With r²SCAN+U+rVV10, we obtain for PdV2Br4Cl2 (C2/m) a volume of the conventional unit cell (18 atoms) of 439.4 Å³.

Calculations on tetragonal LiMgAs (P4/nmm, tetragonal) with PET-OMat-S (machine-learned potential) yield a conventional cell volume of 105.7 Å³ and a number of atoms in the cell of 6.

With r²SCAN+U, we obtain for orthorhombic iron dioxide (FeO2) (Fddd, orthorhombic) a volume of the conventional unit cell of 560.2 Å³ and a number of atoms in the cell of 48.

With PET-OMat-S (machine-learned potential), we obtain for PuTl3 (Pm-3m) a volume of the conventional unit cell (4 atoms) of 111.0 Å³.

With PET-MAD-S 1.6 (machine-learned potential), we obtain for cubic Laves phase SrIr2 a unit cell volume (Z = 8) of 458.1 Å³.

With DFT (r2SCAN), we obtain for VN (P-62m) a cell volume (6 atoms) of 55.14 Å³.

Calculations on Na3Ca3AlAs4 (P63mc) with DFT (r2SCAN) yield a unit cell volume of 549.6 Å³ and a number of atoms in the cell of 22.

With PET-OMat-S (machine-learned potential), we obtain for trigonal Co2Ni (P-3m1, trigonal) a unit cell volume of 32.40 Å³ and a number of formula units Z of 1.